Ta3NbSi2 (Cmcm) was studied in DFT (r2SCAN), where its conventional cell volume equals 386.4 Å³, its number of atoms in the cell equals 24 and its volume per atom equals 16.10 Å³.
Within PET-OMat-S (machine-learned potential), IrCr8 (I4/mmm, tetragonal) is found to have a unit-cell volume of 215.6 Å³ and a number of atoms in the cell of 18.
Within DFT (r2SCAN), ZnHgC4N4S4 (I-4, tetragonal) is found to have a unit-cell volume (28 atoms) of 569.2 Å³.
CrMo2N3 (P-6m2, hexagonal) was studied in PET-OMat-S (machine-learned potential), where its unit-cell volume equals 57.51 Å³ and its number of formula units Z equals 1.
CuGa2O10Se3 (Pmna, orthorhombic) was studied in r2SCAN+U, where its unit cell volume equals 843.5 Å³ and its number of formula units Z equals 4.
Within hybrid DFT (HSE06), Al6PdCuSr2 (Amm2, orthorhombic) is found to have a cell volume V (Z = 2) of 413.6 Å³.
AlYTeO6 (P312, trigonal) was studied in DFT (r2SCAN), where its cell volume (Z = 1) equals 106.7 Å³.
Within r2SCAN+rVV10, graţianite (MnBi2S4) is found to have a unit cell volume (28 atoms) of 653.2 Å³.
CaAl2TeO6 (C2/c) was studied in DFT (r2SCAN), where its cell volume (Z = 4) equals 526.8 Å³.
K4SiP4S12 (C2/c, monoclinic) was studied in r2SCAN+rVV10, where its volume of the unit cell equals 2118 Å³ and its number of atoms in the cell equals 84.
Nb5Al3C (P63/mcm) was studied in SevenNet-0 (machine-learned potential), where its unit cell volume (18 atoms) equals 287.1 Å³.
Ti2HfCN2 (P-3m1, trigonal) was studied in PW91, where its unit cell volume (6 atoms) equals 63.64 Å³.
Within DFT-PBE, In5P3As2 (R3m, rhombohedral) is found to have a cell volume (hexagonal axes) of 829.2 Å³, a number of formula units Z of 3 and a volume per atom of 27.64 Å³.
Within DFT (r2SCAN), La2MnPd9 (P4/mmm) is found to have a conventional cell volume of 208.4 Å³ and a number of atoms in the cell of 12.
Ti2Ga (P63/mmc) was studied in LAK, where its cell volume V (Z = 2) equals 101.0 Å³.
AlInCuMn (P4mm, tetragonal) was studied in DFT-PBE, where its volume of the conventional unit cell (4 atoms) equals 61.07 Å³.
In3Ga3P5Bi (Cm, monoclinic) was studied in hybrid DFT (HSE06), where its unit-cell volume equals 592.6 Å³ and its number of formula units Z equals 2.
Within DFT (r2SCAN), half-Heusler IrTaGe is found to have a unit cell volume of 214.2 Å³ and a number of formula units Z of 4.
Within DFT-PBE, NaNbO2 (P-3m1) is found to have a volume of the conventional unit cell (Z = 4) of 189.5 Å³.
Within SOGGA, CuK2Sb (Cmcm, orthorhombic) is found to have a conventional cell volume of 499.2 Å³, a number of atoms in the cell of 16 and a volume per atom of 31.20 Å³.
Ta4Bi10AgLaO28 (P1, triclinic) was studied in DFT (r2SCAN), where its unit cell volume equals 648.1 Å³ and its number of atoms in the cell equals 44.
Hf2V2C3N (Pmmm) was studied in DFT (r2SCAN), where its unit cell volume (8 atoms) equals 86.31 Å³ and its volume per atom equals 10.79 Å³.
TiO2 (P6422) was studied in DFT-PBEsol, where its cell volume (9 atoms) equals 177.6 Å³.
Within r2SCAN+rVV10, BaCsAsSe4 (Pnma, orthorhombic) is found to have a unit-cell volume (28 atoms) of 941.4 Å³.
Within r2SCAN+rVV10, SnInYCl6 (P312, trigonal) is found to have a volume of the unit cell (9 atoms) of 285.3 Å³.
Within r2SCAN+rVV10, W2Ti3O11Cl2 (P1, triclinic) is found to have a unit-cell volume of 1025 Å³, a number of atoms in the cell of 72 and a volume per atom of 14.24 Å³.
CuFeBr4 (P-42c) was studied in DFT (r2SCAN), where its unit-cell volume equals 350.5 Å³ and its number of formula units Z equals 2.
Within r2SCAN+rVV10, PuRbTe2 (P63/mmc, hexagonal) is found to have a unit cell volume (Z = 2) of 308.8 Å³.
PdTiGe (P4/nmm, tetragonal) was studied in rev-vdW-DF2, where its volume of the conventional unit cell equals 97.60 Å³ and its number of formula units Z equals 2.
Ba3CN2Cl4 (R-3m, rhombohedral) was studied in r2SCAN+rVV10, where its unit-cell volume (hexagonal axes, 30 atoms) equals 821.4 Å³ and its volume per atom equals 27.38 Å³.
MoNbTaP3 (R3, rhombohedral) was studied in hybrid DFT (HSE06), where its volume of the conventional unit cell (hexagonal axes, Z = 3) equals 272.3 Å³.
MgCa3Se4 (Cmmm, orthorhombic) was studied in DFT (r2SCAN), where its volume of the conventional unit cell equals 395.8 Å³ and its number of atoms in the cell equals 16.